{"formula": "BaZn2V2O8", "sg": "P-3", "xc": "r2SCAN", "r2SCAN E_g w/o SOC [eV]": 4.03}